Simulation summary

Q: What does HSE06 give for Tl₂ReCl₂Br₄ [C2/m] (remark: not the ground state)?
A: The magnetic moment is 3.00 μB per formula unit.

Task: estimate the r2SCAN result for AgBiS₂ [C2/m].
Answer: total spin moment 0.00 μB/formula unit